We ran r2SCAN meta-GGA on CsHf4O7N (#8) and found that its relative area of the most exposed facet family in the Wulff construction is 29 %. When MgZr2N3 (Pnma) is calculated with r2SCAN meta-GGA (remark: 88% if the elements aren't told apart), the relative area of the most exposed facet family in the Wulff construction is 54 %. When Hf2BeB3 (#25) is calculated with r2SCAN meta-GGA (remark: 72% if the elements aren't told apart), the relative area of the most exposed facet family in the Wulff construction is 48 %.